First-principles data

compound  symmetry  system  functional  remark  result  measured
Ba2P  Pnnm  -  HSE  -  computed band-gap energy 0.00 eV  -
amorphous C90Si10 at 3.299 g/cm³  -  -  r2SCAN+rVV10  a learned potential made the glass; the glass is under strong stress; this method failed its lab check; its conductivities tend to be low  κAF at 600 K 2.64 W m-1 K-1  -
ZnV2Se4  C2/m  -  BEEF-vdW  -  computed band-gap energy 0.00 eV  -
MgRhAu2  P4/mmm  -  r²SCAN  -  N_4d(EF) of Rh in states/(eV·Rh atom) 1.21; N_5d(EF) of Au in states/(eV·Au atom) 0.14  -
K3NpCl6  P21/c  -  r2SCAN+U  -  minimum neptunium–chlorine bond distance d_min 2.75 Å; minimum potassium–chlorine bond distance d_min 3.05 Å  -
CaZrSb  P4/nmm  -  r2SCAN+rVV10  -  N_3d(EF) of Ca in states/(eV·Ca atom) 0.073; N_4d(EF) of Zr in states/(eV·Zr atom) 0.64; N_5s(EF) of Sb in states/(eV·Sb atom) 0.002; N_5p(EF) of Sb in states/(eV·Sb atom) 0.026  -
PtSe2 monolayer on an In(001) electrode  -  -  r2SCAN+rVV10  -  energy per unit area to separate the interface into unrelaxed slabs 0.525 J/m^2; monolayer–substrate separation 2.90 Å; contact work function 4.07 eV  -
Cu2In  Fd-3m  -  r²SCAN  -  plasma frequency 6.53 eV; root-mean-square Fermi velocity 10.1 ×10⁵ m/s; ρ·λ 12.2 ×10⁻¹⁶ Ω m²  -
cubic perovskite BaMoO3  Pm-3m  Ca substituting for Mo, 1 in 8  r²SCAN  doubtful  ΔE_sub -2.41 eV  -
Sr4SeSTe2  Pmm2  -  MS1  -  reciprocal of the direction-averaged inverse hole effective mass 0.478 m_e  -
Rb3Mn2Br2Cl5  I4/mmm  -  r2SCAN+U+rVV10  -  maximum phonon frequency 293 cm^-1; maximum longitudinal phonon frequency at the Gamma point 285 cm^-1; centroid of the phonon DOS 117 cm^-1; ΘD from the first moment of the phonon DOS 225 K; largest gap in the phonon spectrum 0 cm^-1; zero-point energy 21.8 meV per atom  -
Ba4TeSe3  I4/mmm  -  HSE  -  computed band-gap energy 2.61 eV  -
GaSe monolayer on an Au(100) electrode  -  -  r2SCAN+rVV10  -  energy per unit area to separate the interface into unrelaxed slabs 0.533 J/m^2; monolayer–substrate separation 2.86 Å; contact work function 5.15 eV; vacuum level shift on adding the 2D layer -0.846 eV  -
NiPd3Pt12  P4/mmm  -  r²SCAN  -  minimum nickel–platinum bond distance d_min 2.70 Å; Pt–Pt nearest-neighbor distance 2.70 Å; minimum palladium–platinum bond distance d_min 2.76 Å  -
NaCuNpTe3  Cmcm  -  r2SCAN+rVV10  -  minimum copper–tellurium bond distance d_min 2.60 Å; minimum neptunium–tellurium bond distance d_min 3.04 Å; minimum sodium–tellurium bond distance d_min 3.28 Å  -
SmTiO3Cl  C2/m  -  r²SCAN  -  maximum phonon frequency 807 cm^-1; maximum longitudinal phonon frequency at the Gamma point 807 cm^-1; centroid of the phonon DOS 317 cm^-1; ΘD from the first moment of the phonon DOS 607 K; largest gap in the phonon spectrum 0 cm^-1; zero-point energy 58.9 meV per atom  -
Nb3MnIr4  Pmma  -  r²SCAN  -  mean Bader charge on niobium atoms 1.31 e; mean Bader charge on manganese atoms 0.76 e; mean Bader charge on iridium atoms -1.17 e  -
Cd2ZnSe2S  Cmc21  -  r2SCAN+rVV10 and r2SCAN  -  maximum e33 over all directions 0.40 C m⁻²; maximum longitudinal piezoelectric strain coefficient 7.1 pC/N; maximum shear piezoelectric charge constant 10.3 pC/N; hydrostatic piezoelectric strain coefficient (magnitude) 0.1 pC/N; piezoelectric voltage constant g33 maximized over crystal orientation 78.1 mV m/N; largest squared electromechanical coupling coefficient for thickness vibration 1.8 %  -
InAlN2  Pmc21  -2.4% biaxial strain in the (010) plane  HSE  -  computed minimum direct band gap 2.602 eV  Al0.5In0.5N (alloy, wurtzite, P63mc): optical gap = 2.56 eV (film, sputtered on sapphire, degenerate n-type 10^20-10^21 cm-3, Burstein-Moss shifted)
Mg2CdSe3  Cc  -  r2SCAN+rVV10  -  elastic constant C11 78.5 GPa; elastic constant C12 40.5 GPa; elastic constant C13 35.7 GPa; elastic constant C22 78.7 GPa; elastic constant C23 35.7 GPa; elastic constant C33 83.8 GPa  -
LiH  Fm-3m  on the r2SCAN structure  HISS  -  computed band-gap energy 4.60 eV  -
Fr3MnH5  I4/mcm  -  r2SCAN+rVV10  -  principal EFG component Vzz at the Mn site -0.71 ×10²¹ V/m²; Mn-site field-gradient asymmetry parameter 0.01; absolute value of eQV_zz/h at the manganese nucleus 5.63 MHz; highest NQR transition frequency for Mn 1.69 MHz  -
Sr2CuGaO3S  P4/nmm  vacant gallium site, in the growth regime where the defect forms most readily  r2SCAN with HSE06 band edges  further charges may be stable  formation energy for EF in the middle of the band gap 1.80 eV  -
Zr5Ti7O24  Pc  substitutional niobium on the titanium site, Wyckoff site 2a, x = 0.35, y = 0.08, z = 0.75  r2SCAN with HSE06 band edges  -  zero-phonon energy for hole capture at a centre of charge 0 4.11 eV; structural relaxation energy after a defect of charge 0 captures a hole 0.58 eV; mean energy of the phonons coupled to hole capture by a centre of charge 0 85 meV; lower bound to the Huang-Rhys S factor for hole capture at a centre in charge state 0 6.8; classical activation barrier to radiationless hole capture at a centre of charge 0 5.32 eV; PL band maximum ħω_max for radiative capture of a VBM hole in charge state 0 3.52 eV  -
Ag2Mg2TeO6  C2/m  at 600 K  r²SCAN  -  cubic-to-harmonic force ratio in percent at classical thermal displacements 22; 100 × τ_4ph⁻¹/τ_total⁻¹ for heat-carrying modes 18; 100 × κC/(κP + κC) 7  -
Ge(PO4)F  Pnma  electrons in the conduction band  r2SCAN+SOC  -  600 K Seebeck coefficient when doped to 1e+18 carriers per cubic centimeter -499 uV/K; 600 K Seebeck coefficient when doped to 1e+19 carriers per cubic centimeter -303 uV/K; 600 K Seebeck coefficient when doped to 1e+20 carriers per cubic centimeter -128 uV/K  -
ScPt5Al2  I4/mmm  using the YPt5Al2 cell parameters  PET-OMat-S (machine-learned potential)  -  lowest zone-center optical phonon frequency (negative if imaginary) 64.91 cm^-1  -
YThFe4B4  P4/mmm  -  r²SCAN  -  shear modulus 84 GPa; Young's modulus of elasticity 213 GPa  -
Sn(NH2)2F2  C2/m  -  r2SCAN+rVV10  -  bulk modulus B 45 GPa  -
WPt2  Immm  -  r²SCAN  -  bulk modulus B 316 GPa  -
TaRuSe4  Pmn21  -  r2SCAN+rVV10  -  magnetisation μ0M 0.001 T; spin polarization at the Fermi level 6 %  -
BaOsO5  Imm2  -  r²SCAN  -  principal EFG component Vzz at the Ba site 13.4 ×10²¹ V/m²; Ba-site field-gradient asymmetry parameter 0.51; absolute value of eQV_zz/h at the barium nucleus 76.7 MHz; highest NQR transition frequency for Ba 40.0 MHz  -